HSE06 gives SnP2O6F2 in P-3 a theoretical layer band gap of 6.81 eV.
HSE06 gives Mg2VBr6 in P-31m a theoretical layer band gap of 4.52 eV.
HSE06 gives Hf2SeS3 in P-3m1 a theoretical layer band gap of 1.69 eV.
HSE06 gives selenium in C2/m a theoretical layer band gap of 1.98 eV.
HSE06 predicts that bismuth selenobromide in P63mc has a theoretical layer band gap of 2.25 eV.
r2SCAN+rVV10 gives Sn2SeS3 in Pm a theoretical layer band gap of 1.44 eV, a theoretical layer least direct gap of 1.52 eV and a theoretical layer band gap with spin-orbit coupling of 1.44 eV.